Computed values

Q: What does r²SCAN give for La3CuAg2 (P4/mmm)?
A: The permittivity at 633 nm (ε1) is -3.0 and the permittivity at 633 nm (ε2) is 12.